[r²SCAN] tetragonal K₂Sr(O₂)₂ in I4̄2d: electronic permittivity by r2SCAN = 2.57
[HSE] γ-Sr₃WO₆: calculated band gap = 4.57 eV
[r²SCAN+rVV10] orthorhombic Cs₂AuBrF₈ in Immm: net magnetic moment = 0.00 μB per atom
[MACE-MPA-0 (machine-learned potential)] trigonal HfWN in P3m1: lowest optical phonon at the zone centre (negative if imaginary) = 77.95 cm⁻¹